Simulation summary

| compound | symmetry | theory | result |
|---|---|---|---|
| CaCuTeF | P4/nmm | DFT (PBEsol) | volume of the unit cell 146.4 Å³; number of formula units Z 2 |
| vanadium silicide (V$_3$Si$_2$) | P4/mbm | DFT (PBEsol) | volume of the unit cell (10 atoms) 129.3 Å³ |
| strontium lanthanum cobalt nitride (Sr$_3$La$_6$Co$_2$N$_9$) | I4/mmm | DFT (PBE) | volume of the unit cell (40 atoms) 735.6 Å³; volume per atom 18.39 Å³ |
| gold cadmium iodide (Au$_2$CdI$_4$) | I$\bar{4}$2m | DFT (PBEsol) | volume of the unit cell 490.2 Å³; number of formula units Z 2 |
| LaLuO$_3$ (lanthanum lutetium oxide) | P3m1 | WC | volume of the unit cell (5 atoms) 71.64 Å³; volume per atom 14.33 Å³ |
| NdMg$_3$ intermetallic | P6$_3$/mmc | DFT (PBE) | volume of the unit cell 210.6 Å³; number of atoms in the cell 8 |
| LuCo2Ni | P4/mmm | PET-OMat-S (machine-learned potential) | volume of the unit cell (Z = 1) 55.01 Å³ |
| La2Pd4AuAl3 | P-4m2 | DFT (r2SCAN) | volume of the unit cell 199.8 Å³; number of formula units Z 1 |